| Crystal | Space group | Functional | Result |
|---|---|---|---|
| ordered Ga₀.₇₅In₀.₂₅As₀.₅Sb₀.₅ | Pmm2, No. 25 | PET-OMAD-S (machine-learned potential) | volume of the unit cell (8 atoms) 215.4 Å³ |
| NaGaPH | P3m1, No. 156 | MS2 | unit cell volume (4 atoms) 70.14 Å³; volume per atom 17.54 Å³ |
| Cd3Zn2S2Te3 | Imm2 | r²SCAN | volume of the unit cell 565.5 Å³; number of formula units Z 2 |
| NbPdCu4 | F-43m | MS1 | unit cell volume (24 atoms) 304.4 Å³ |
| Zr₃Se₂S | R32, No. 155 | r²SCAN | volume of the conventional unit cell (hexagonal axes, Z = 3) 349.0 Å³; volume per atom 19.39 Å³ |
| ordered AlP₀.₈As₀.₂ | I4̄m2, No. 119 | LAK | unit cell volume 425.7 Å³; number of atoms in the cell 20 |
| Bi16CrMoSb14Te48 | Cm | r²SCAN+rVV10 | cell volume 5378 Å³; number of atoms in the cell 160 |
| WSe₃ (tungsten selenide) | Pm3̄m, No. 221 | PBEsol | cell volume 117.0 Å³; number of formula units Z 1 |
| Sr-Hg-Sn compound SrHgSn | P6₃mc, No. 186 | r²SCAN+rVV10+SOC | unit cell volume 169.7 Å³; number of atoms in the cell 6 |
| cubic perovskite CsCaF₃ | - | r²SCAN | unit-cell volume 92.10 Å³; number of formula units Z 1 |
| ilmenite MgTiO₃ | - | PBEsol | conventional cell volume (hexagonal axes) 306.0 Å³; number of formula units Z 6 |
| ZrNiSi₂ (zirconium nickel silicide) | Pmn2₁, No. 31 | PBEsol | volume of the conventional unit cell (8 atoms) 112.2 Å³ |